First-principles data

Sc4Rh7Ge6 (No. 229) by r2SCAN => heat capacity at constant volume (50 K) 95 J/(mol K), heat capacity at constant volume (100 K) 253 J/(mol K), heat capacity at constant volume (200 K) 367 J/(mol K), heat capacity at constant volume (298 K) 396 J/(mol K), heat capacity at constant volume (600 K) 416 J/(mol K), heat capacity at constant volume (1000 K) 422 J/(mol K)
ScNi4In8 (No. 139) by r2SCAN => energy above hull (E_hull) 126 meV per atom, cohesion energy 3.38 eV atom⁻¹, electronic density of states at the Fermi level N(EF) 0.39 per eV per atom, Sommerfeld parameter γ from the bare DOS at EF 11.8 mJ/(mol K²), density ρ 8.40 g/cm^3
NiRh2Sb3 (No. 194) by PET-MAD, harmonic, at constant volume, on a structure that the potential relaxed and DFT didn't => constant-volume heat capacity CV at 298 K (MLIP, harmonic approximation) 144.0 J/(mol K)
BaV2O2F8 (No. 168) by a learned potential, harmonic, at constant volume, without any electrons' part, on a structure that the potential relaxed and DFT didn't => constant-volume heat capacity CV at 298 K (MLIP, harmonic approximation) 259 J/(mol K)
Ba2HfReN5 (No. 139) by PET-MAD, harmonic, at constant volume, on a structure that the potential relaxed and DFT didn't => constant-volume heat capacity CV at 298 K (MLIP, harmonic approximation) 178.2 J/(mol K)
Ga2Al2GeO8 (No. 12) by r2SCAN => heat capacity at constant volume (50 K) 16 J/(mol K), heat capacity at constant volume (100 K) 68 J/(mol K), heat capacity at constant volume (200 K) 162 J/(mol K), heat capacity at constant volume (298 K) 221 J/(mol K), heat capacity at constant volume (600 K) 290 J/(mol K), heat capacity at constant volume (1000 K) 311 J/(mol K)
BaCd2Ge2 (No. 139) by r2SCAN => phonon entropy at 50 K 40.5 J/(mol K), phonon entropy at 100 K 99.5 J/(mol K), phonon entropy at 200 K 177.0 J/(mol K), phonon entropy at 298 K 225.0 J/(mol K), phonon entropy at 600 K 311.0 J/(mol K), phonon entropy at 1000 K 374.5 J/(mol K)
CuAgGa2O4 (P2/m) by PBEsol => mean coefficient of linear thermal expansion at T = 300 K 7.420 10⁻⁶/K, Grüneisen constant γ at 300 K 1.190, isobaric heat capacity at 300 K 159.20 J/(mol K), entropy at 298.15 K 177.68 J/(mol K)
Ga5P2As3 (No. 119) by PET-OMAD-S (machine-learned potential) => softest optical mode frequency at q = 0 (negative if unstable) 59.85 cm⁻¹, mean coefficient of linear thermal expansion at T = 300 K 4.873 10⁻⁶/K, Grüneisen constant γ at 300 K 0.576, isobaric heat capacity at 300 K 228.7 J/(mol K), entropy at 298.15 K 318.8 J/(mol K)
Rb2Hg(SeO3)2 (No. 166) by r2SCAN => heat capacity at constant volume (50 K) 91 J/(mol K), heat capacity at constant volume (100 K) 148 J/(mol K), heat capacity at constant volume (200 K) 199 J/(mol K), heat capacity at constant volume (298 K) 227 J/(mol K), heat capacity at constant volume (600 K) 258 J/(mol K), heat capacity at constant volume (1000 K) 268 J/(mol K)
TiNi2Cu (Pmmn) by PBEsol+DMFT => γel 6.384 mJ/(mol K²)
LaCoBN (No. 129) by PBEsol => softest optical mode frequency at q = 0 (negative if unstable) 113.3 cm⁻¹, mean coefficient of linear thermal expansion at T = 300 K 7.290 10⁻⁶/K, Grüneisen constant γ at 300 K 1.480, isobaric heat capacity at 300 K 79.88 J/(mol K), entropy at 298.15 K 84.88 J/(mol K)
Al0.57Si0.2B0.16Sr0.07O1.565 glass by r²SCAN+rVV10 (remark: a learned potential made the glass) => vibrational entropy (300 K) 1.71 k_B per atom, zero point energy EZP 98.1 meV per atom
Ba7MgTa16O48 (No. 8) by r²SCAN, harmonic, at constant volume => Cv (r2SCAN, harmonic, T = 298 K) 1361 J/(mol K)
PdNi3 (R-3m), (11-20) surface, 5.1 Å film by PBEsol+DMFT => γel 147.60 mJ/(mol K²)
LaGa4 (No. 139) by r2SCAN => energy above hull (E_hull) 1 meV per atom, cohesion energy 3.62 eV atom⁻¹, electronic density of states at the Fermi level N(EF) 0.30 per eV per atom, Sommerfeld parameter γ from the bare DOS at EF 3.50 mJ/(mol K²), density ρ 6.78 g/cm^3